Computed values

AgCdInS3 (Cm), Sr on Ag's site, in the growth that favours it most by r2SCAN+rVV10 with HSE06 band edges → defect formation energy E^f for a mid-gap Fermi level 1.18 eV